{"formula": "trigonal ScInGaN3", "sg": "#156", "xc": "PET-OMAD-S (machine-learned potential)", "unit cell volume (Z = 1) [Å³]": 66.26, "volume per atom [Å³]": 11.04}
{"formula": "orthorhombic VCrRh10", "sg": "#44", "xc": "DFT (PBEsol)", "unit cell volume (Z = 2) [Å³]": 317.7}